When Ni2CoGe (No. 123) is calculated with r²SCAN, the orbital-resolved DOS at EF for Ni 3d (eV⁻¹ per Ni atom) is 0.43, the orbital-resolved DOS at EF for Co 3d (eV⁻¹ per Co atom) is 0.47, the orbital-resolved DOS at EF for Ge 4s (eV⁻¹ per Ge atom) is 0.018 and the orbital-resolved DOS at EF for Ge 4p (eV⁻¹ per Ge atom) is 0.15.